DFT results

When Zn3Al4Ga [R-3m, rhombohedral] is calculated with optB88-vdW (remark: doubtful: it relaxed to a cell whose proportions differ from the given one's by over 8%), the unit cell volume (hexagonal axes, 24 atoms) is 398.9 Å³.